DFT results

PBEsol predicts that monoclinic Cd2Hg2ZnSe3S2 in Cm, no. 8 has a volume per atom of 25.7 Å³/atom. r2SCAN predicts that orthorhombic La3YV4O16 in C222, no. 21 (evaluated at temperature T = 600 K) has a lattice thermal conductivity along the a axis of 3.3 W/(m·K), a lattice thermal conductivity along [010] of 2.7 W/(m·K) and a lattice thermal conductivity along the c axis of 2.6 W/(m·K).